CoPd2Au in R-3m
functional: r2SCAN+SOC
orbital moments (spins along c, Co): 0.115 μB
orbital moments (spins along c, Pd): 0.023 μB
orbital moments (spins along a, Co): 0.085 μB

CuPt-ordered GaAs0.5P0.5
functional: HSE06 hybrid DFT
computed least direct gap: 1.86 eV
computed band gap with spin-orbit coupling: 1.78 eV
observed: GaAs0.5P0.5 (alloy, F-43m): smallest direct gap 2.04 eV (polycrystal, 1e+17 carriers per cm³, 300 K, electroreflectance), band gap 2.05 eV

Ba2MnSe3 in Pnma
functional: r2SCAN+rVV10
distance to the next valence band of its spin: 0.00 eV

Ag(111)/MoSe2(0001) stack, fit 2
functional: r2SCAN+rVV10
shortest distance across: 2.77 Å
interface dipole: 0.0687 eV